Computed values

With r2SCAN, we obtain for orthorhombic Cu<sub>2</sub>Li<sub>2</sub>SiTe<sub>3</sub>Se in Pnma, orthorhombic an energy relative to competing phases of 52 meV/atom.